Calculations on AuCuGa in P4₂/mmc with r2SCAN meta-GGA yield a conventional cell volume (6 atoms) of 103.0 Å³.
Calculations on AlIn₃N₆Y₂ in Amm2 with r2SCAN meta-GGA yield a unit-cell volume of 307.7 Å³ and a number of formula units Z of 2.
Calculations on B₂Ni₄PdPt in Amm2 with HSE06 hybrid DFT (remark: doubtful: it relaxed to a cell whose proportions differ from the given one's by over 8%) yield a unit-cell volume (Z = 2) of 165.6 Å³.
Calculations on FeNi in R-3m with DFT (PBE) yield a unit cell volume (hexagonal axes) of 67.80 Å³, a number of atoms in the cell of 6 and a volume per atom of 11.30 Å³.
Calculations on Ag₂H in P-3m1 with PBE+D3 yield a unit cell volume (3 atoms) of 36.79 Å³.
With r2SCAN meta-GGA, we obtain for Zn2FeTaO6 in R3 a unit cell volume (hexagonal axes, 30 atoms) of 319.5 Å³ and a volume per atom of 10.65 Å³.
With r²SCAN+U, we obtain for Cl₂CrFIn in P4/mmm a volume of the conventional unit cell of 106.6 Å³ and a number of formula units Z of 1.
Calculations on Pd2Ni2AsP in P4mm with HSEsol yield a unit cell volume of 77.21 Å³, a number of atoms in the cell of 6 and a volume per atom of 12.87 Å³.